formula	space group	method	result
Zn₂SiSe₄	I4̄2m	HSE	unit cell volume (Z = 2) 341.2 Å³
HfGe₂N₄	P3̄m1	r2SCAN+rVV10	unit cell volume 83.09 Å³; number of formula units Z 1